Simulation summary

When Li2AgBi in F-43m is calculated with MACE-MPA-0 (machine-learned potential), the cell volume V is 318.1 Å³ and the number of atoms in the cell is 16.

We ran MACE-MPA-0+D3(BJ) (machine-learned potential) on tetragonal SnTiPb2O6 in I4mm, no. 107 and found that its unit cell volume is 263.6 Å³ and its number of formula units Z is 2.